Computed values

Within PET-MAD-S 1.6 (machine-learned potential), NaLuS<sub>2</sub> in R-3m is found to have a volume of the conventional unit cell (hexagonal axes) of 258.3 Å³ and a number of formula units Z of 3.
Within r²SCAN, TiRhZn in C2/c is found to have a volume of the conventional unit cell (12 atoms) of 173.0 Å³.
Within MACE-MPA-0 (machine-learned potential), Cd2HgS3 in P3m1 is found to have a volume of the conventional unit cell (Z = 2) of 319.1 Å³.
Within r²SCAN, MnFe<sub>2</sub>IrO<sub>8</sub> in Imm2 is found to have a volume of the conventional unit cell (24 atoms) of 237.6 Å³.
Within GFN1-xTB (tight binding), TiVC<sub>2</sub> in Fd-3m is found to have a volume of the conventional unit cell (Z = 16) of 581.4 Å³.
Within r²SCAN, W<sub>3</sub>Re<sub>2</sub> in R-3m is found to have a volume of the conventional unit cell (hexagonal axes) of 232.0 Å³ and a number of atoms in the cell of 15.
Within r²SCAN+rVV10, TaSeS<sub>3</sub> in P-1 is found to have a volume of the conventional unit cell (10 atoms) of 223.4 Å³.
PtCoGeSi in Pmc2<sub>1</sub> was studied in SevenNet-0 (machine-learned potential), where its volume of the conventional unit cell equals 113.4 Å³, its number of formula units Z equals 2 and its volume per atom equals 14.17 Å³.
Within r²SCAN+rVV10, Pa<sub>2</sub>VS<sub>6</sub> in C2/m is found to have a volume of the conventional unit cell (Z = 2) of 363.6 Å³.
Ba2CaAu2 in P4/mbm was studied in r²SCAN, where its volume of the conventional unit cell equals 343.9 Å³ and its number of atoms in the cell equals 10.
Within rigid-ion Morse (force field), ZrGeO<sub>4</sub> in P-4m2 is found to have a volume of the conventional unit cell (6 atoms) of 65.31 Å³ and a volume per atom of 10.88 Å³.
Within vdW-DF-cx, Ir<sub>4</sub>Hg<sub>3</sub>Si in I4/mmm is found to have a volume of the conventional unit cell of 253.1 Å³ and a number of formula units Z of 2.
IrRuO<sub>3</sub> in Pm-3m was studied in BEEF-vdW (remark: doubtful), where its volume of the conventional unit cell equals 59.27 Å³ and its number of formula units Z equals 1.
Within r²SCAN, Mg<sub>8</sub>Hg<sub>4</sub>Ti<sub>8</sub>O<sub>11</sub> in R-3m is found to have a volume of the conventional unit cell (hexagonal axes) of 1167 Å³ and a number of atoms in the cell of 93.
RuRh<sub>3</sub>Sn<sub>8</sub> in P422 was studied in TM, where its volume of the conventional unit cell (Z = 1) equals 231.2 Å³.
SrCd<sub>3</sub>O<sub>4</sub> in Cmmm was studied in r²SCAN0, where its volume of the conventional unit cell equals 218.6 Å³ and its number of formula units Z equals 2.
Within r²SCAN, Er<sub>2</sub>Si<sub>2</sub>O<sub>7</sub> in C2/m is found to have a volume of the conventional unit cell (Z = 2) of 279.6 Å³.
Within r²SCAN, Co<sub>3</sub>Ge<sub>7</sub> in Im-3m is found to have a volume of the conventional unit cell of 576.0 Å³ and a number of formula units Z of 4.
WMoSe6 in Pmma was studied in PBE+D3(BJ), where its volume of the conventional unit cell (16 atoms) equals 513.3 Å³ and its volume per atom equals 32.08 Å³.
Within r²SCAN, L12 Fe3Al in Pm-3m is found to have a volume of the conventional unit cell (4 atoms) of 48.36 Å³.
Within vdW-DF-cx, tetragonal BaTiO<sub>3</sub> in P4mm is found to have a volume of the conventional unit cell of 63.42 Å³ and a number of atoms in the cell of 5.
Within HSE, Cs<sub>4</sub>TlAgMn<sub>2</sub>Cl<sub>12</sub> in Cmmm is found to have a volume of the conventional unit cell (40 atoms) of 1208 Å³.
KB2H7 in Iba2 was studied in r²SCAN, where its volume of the conventional unit cell equals 427.2 Å³ and its number of formula units Z equals 4.
Within r²SCAN, skutterudite LaRu<sub>4</sub>Sb<sub>12</sub> is found to have a volume of the conventional unit cell (Z = 2) of 814.0 Å³.
Ca<sub>4</sub>PH<sub>3</sub>I<sub>2</sub> in R-3m was studied in r²SCAN, where its volume of the conventional unit cell (hexagonal axes, Z = 3) equals 661.2 Å³.
Within r²SCAN, V2Pt in I4/mmm is found to have a volume of the conventional unit cell (6 atoms) of 84.54 Å³.
Within r²SCAN+rVV10, Ni<sub>2</sub>N in P4/mmm is found to have a volume of the conventional unit cell of 27.75 Å³, a number of formula units Z of 1 and a volume per atom of 9.250 Å³.
Within GGA-PBEsol, L11 CoPt in R-3m is found to have a volume of the conventional unit cell (hexagonal axes) of 78.30 Å³ and a number of atoms in the cell of 6.
Within PET-OMAD-S+D3(BJ) (machine-learned potential), RbLiS in P6<sub>3</sub>/mmc is found to have a volume of the conventional unit cell of 137.1 Å³ and a number of formula units Z of 2.
Within r²SCAN, Hf<sub>6</sub>CuZn<sub>5</sub> in Immm is found to have a volume of the conventional unit cell (24 atoms) of 419.9 Å³.
ZnIn2GeN4 in I-4 was studied in r²SCAN, where its volume of the conventional unit cell (Z = 2) equals 213.1 Å³.
In<sub>2</sub>BiSe in P4/mmm was studied in r²SCAN+rVV10, where its volume of the conventional unit cell equals 109.8 Å³ and its number of formula units Z equals 1.